Calculated properties

B2 LuIr by DFT (r2SCAN) -> unit cell volume 37.10 Å³, number of formula units Z 1
Y₂Zr₄Al₃N₃ (C2/c, No. 15) by DFT (r2SCAN) -> unit cell volume 832.3 Å³, number of formula units Z 4
YCu2Al (R-3m) by PET-MAD-S 1.6 (machine-learned potential) -> unit cell volume (hexagonal axes) 210.5 Å³, number of formula units Z 3
w-BN (P63mc) by DFT-PBEsol -> unit cell volume 23.53 Å³, number of formula units Z 2, volume per atom 5.882 Å³
Zr₂AlN₃ (I4/mmm, No. 139) by PET-OMat-S (machine-learned potential) -> unit cell volume (Z = 2) 134.0 Å³
CaTa₂O₆ (Imm2, No. 44) by MACE-MPA-0 (machine-learned potential) -> unit cell volume (Z = 2) 242.5 Å³
TiCu₃Si (P4/nmm, No. 129) by DFT (r2SCAN) -> unit cell volume (Z = 2) 128.2 Å³, volume per atom 12.82 Å³
Ti(CO₃)₂ (P2₁/c, No. 14) by r2SCAN+rVV10 -> unit cell volume 194.2 Å³, number of atoms in the cell 18, volume per atom 10.79 Å³